orthorhombic PdS₂ (space group Pbca), at the r2SCAN geometry by r2SCAN0 => calculated minimum direct energy gap 2.81 eV